At the PBE level, intermetallic Sc₂Mn [I4/mcm] shows a magnetic moment of 1.48 μB/formula unit.